DFT results

| formula | space group | theory | remark | result |
|---|---|---|---|---|
| hexagonal NdCuAl | No. 189 | r²SCAN | - | volume of the unit cell (Z = 3) 183.9 Å³; volume per atom 20.43 Å³ |
| monoclinic ScGa₂AlN₄ | No. 6 | PET-OMAD-S (machine-learned potential) | - | unit cell volume 94.52 Å³; number of formula units Z 1; volume per atom 11.81 Å³ |
| MnP-type IrSi | Pnma | PET-OMAD-S (machine-learned potential) | - | unit cell volume (Z = 4) 111.8 Å³ |
| rhombohedral V₁₂WN₃ | No. 148 | r²SCAN | - | volume of the unit cell (hexagonal axes) 577.9 Å³; number of formula units Z 3 |
| orthorhombic ordered Ge₀.₉Si₀.₁ | No. 44 | r²SCAN | - | cell volume V (20 atoms) 450.2 Å³ |
| tetragonal LaMgGa₂Al | No. 119 | r²SCAN | - | unit cell volume (10 atoms) 213.8 Å³ |
| tetragonal MgNi₂O₄ | No. 88 | DFT-LDA | doubtful | conventional cell volume (28 atoms) 268.5 Å³ |
| orthorhombic MgPtGa₄ | No. 63 | r²SCAN+rVV10 | - | unit cell volume (Z = 4) 415.7 Å³ |